Computed values

Task: estimate the r2SCAN result for a neutral In vacancy (site 3 of 3) in In3Ga5Sb8 in P3m1 (48-atom cell).
Answer: mean outward displacement of first-shell atoms from the defect site -0.454 angstrom and largest displacement of a host atom 0.522 angstrom

Task: estimate the r2SCAN result for the neutral N vacancy (site 6 of 6) in trigonal Mo2W3TaN6 in P3m1, trigonal (periodic cell with 48 atoms).
Answer: mean outward displacement of first-shell atoms from the defect site -0.154 angstrom and largest displacement of a host atom 0.179 angstrom

Q: What does r2SCAN give for the neutral Th vacancy in C15 Os2Th (periodic cell with 24 atoms)?
A: The mean outward displacement of first-shell atoms from the defect site is -0.078 angstrom and the largest displacement of a host atom is 0.280 angstrom.

Q: What does r2SCAN give for the neutral Ge vacancy (6-fold site) in rhombohedral NiPt2Ge4 in R-3m, rhombohedral (periodic cell with 28 atoms)?
A: The mean outward displacement of first-shell atoms from the defect site is 0.097 angstrom and the largest displacement of a host atom is 0.120 angstrom.

Q: What does HSE06 give for a neutral O vacancy (next to 1 Sn and 2 Zn) in Zn4HfSnO8 in P2/m (28-atom cell)?
A: The mean outward displacement of first-shell atoms from the defect site is -0.061 angstrom and the largest displacement of a host atom is 0.259 angstrom.

Task: estimate the r2SCAN result for neutral In on the Sc site (site 1 of 4) in orthorhombic ordered Sc0.875In0.125N in Pmmm, orthorhombic (periodic cell with 32 atoms).
Answer: mean outward displacement of first-shell atoms from the defect site 0.057 angstrom and largest displacement of a host atom 0.068 angstrom